Computed values

Formula, Symmetry, Functional, Result
Sr₂InWO₆, P2₁/c, r2SCAN+U, average Bader volume of Sr 16.1 Å3; average Bader volume of In 11.2 Å3; average Bader volume of W 9.6 Å3; average Bader volume of O 13.4 Å3
Ba₄As₂Cl, R-3m, r2SCAN+rVV10, average Bader volume of Ba 42.3 Å3; average Bader volume of As 48.2 Å3; average Bader volume of Cl 36.6 Å3
Sr2TiTaO6, P-1, r2SCAN+U, average Bader volume of Sr 15.9 Å3; average Bader volume of Ti 7.8 Å3; average Bader volume of Ta 8.8 Å3; average Bader volume of O 13.1 Å3
Ca₂Pt₂In, Immm, r2SCAN, average Bader volume of Ca 13.9 Å3; average Bader volume of Pt 30.1 Å3; average Bader volume of In 24.6 Å3
CrIr₂Pd, R-3m, r2SCAN, average Bader volume of Cr 9.6 Å3; average Bader volume of Ir 16.2 Å3; average Bader volume of Pd 14.2 Å3
ScAu₂Sn, Cmcm, r2SCAN, average Bader volume of Sc 11.2 Å3; average Bader volume of Au 24.5 Å3; average Bader volume of Sn 21.4 Å3
ZrMo6S8, R-3, r2SCAN, average Bader volume of Zr 14.5 Å3; average Bader volume of Mo 13.1 Å3; average Bader volume of S 21.1 Å3
Ca₃Pd₄In₄, Immm, r2SCAN, average Bader volume of Ca 14.5 Å3; average Bader volume of Pd 27.1 Å3; average Bader volume of In 23.4 Å3
Ti₃CrRu₄, P4/mmm, r2SCAN, average Bader volume of Ti 9.0 Å3; average Bader volume of Cr 10.2 Å3; average Bader volume of Ru 19.0 Å3
Er(SeO₃)Cl, Pnma, r2SCAN, average Bader volume of Er 12.9 Å3; average Bader volume of Se 16.3 Å3; average Bader volume of Cl 32.7 Å3; average Bader volume of O 15.5 Å3
Ti₃Ta₂NbC₆, C2/m, r2SCAN, average Bader volume of Ti 7.9 Å3; average Bader volume of Ta 10.6 Å3; average Bader volume of Nb 10.6 Å3; average Bader volume of C 12.1 Å3
SiTe₂, Ibam, r2SCAN+rVV10, average Bader volume of Si 15.6 Å3; average Bader volume of Te 44.1 Å3